First-principles data

Within r²SCAN+rVV10, Ba3SbI3 in Pmma is found to have a conventional cell volume of 682.2 Å³, a number of formula units Z of 2 and a volume per atom of 48.73 Å³.
A7 elemental antimony was studied in PET-MAD-S 1.6 (machine-learned potential), where its volume of the conventional unit cell (hexagonal axes, 6 atoms) equals 190.1 Å³ and its volume per atom equals 31.69 Å³.
Mg3CuNi2In3 in P-62m was studied in r²SCAN, where its conventional cell volume (Z = 1) equals 152.6 Å³.
Within HSE, Sr2PdPtGe6 in Amm2 is found to have a volume of the conventional unit cell (Z = 2) of 411.7 Å³.
Within rev-vdW-DF2, Bi3GeSe6 in R3 is found to have a cell volume (hexagonal axes) of 880.8 Å³ and a number of atoms in the cell of 30.
Ga4BAs4Sb in R3m was studied in GGA-PBEsol, where its unit cell volume (hexagonal axes) equals 659.6 Å³ and its number of atoms in the cell equals 30.
Within r²SCAN+rVV10, Ba3Al2Te6 in C2/c is found to have a conventional cell volume of 1622 Å³, a number of atoms in the cell of 44 and a volume per atom of 36.86 Å³.
Within revTPSS, Li3PTe4 in P-43m is found to have a cell volume (8 atoms) of 311.6 Å³ and a volume per atom of 38.95 Å³.
La5Zn2Sb in I4/mcm was studied in r²SCAN, where its cell volume V (Z = 4) equals 985.3 Å³.
Rb4CuAgP2 in Cm was studied in r²SCAN, where its unit cell volume equals 1454 Å³, its number of atoms in the cell equals 48 and its volume per atom equals 30.30 Å³.
Within r²SCAN+rVV10, lithium metaaluminate (LiAlO2) in P4/nmm is found to have a volume of the unit cell (Z = 2) of 81.12 Å³.
NiFeO(PO4) in Pnma was studied in r²SCAN, where its cell volume V (Z = 4) equals 343.7 Å³.
La8Al2Si in C2/m was studied in r²SCAN, where its unit cell volume equals 682.0 Å³ and its number of atoms in the cell equals 22.
Within HSE, Ta6Cd3Ag in Amm2 is found to have a volume of the unit cell (20 atoms) of 376.7 Å³.
Within PBE+D3(BJ), As2S3 in C2/m is found to have a cell volume of 409.7 Å³ and a number of atoms in the cell of 20.
Within PET-OMAD-S (machine-learned potential), AgTlSe in Pnma is found to have a unit cell volume of 280.9 Å³, a number of formula units Z of 4 and a volume per atom of 23.40 Å³.